DFT results

## Co(Sn₀.₇₅Ta₀.₂₅)₂ (space group I4/mcm), random mixed crystal
DFT-r2SCAN results
mixing energy per atom (ΔE_mix): 70.1 meV per atom
interaction parameter of mixing Ω_mix: 0.561 eV per shared site
volumetric mass density: 10.52 g/cm^3
volume expansion relative to Vegard's rule: -1.0 %